Simulation summary

| crystal | symmetry | method | result |
|---|---|---|---|
| orthorhombic CdBe4S3Te2 | Imm2, no. 44 | LAK | m_e* 0.61 m_e |
| ScZrInAl | P4mm | r²SCAN | average Bader charge of Sc 1.23 e; average Bader charge of Zr 0.81 e; average Bader charge of In -0.96 e; average Bader charge of Al -1.08 e |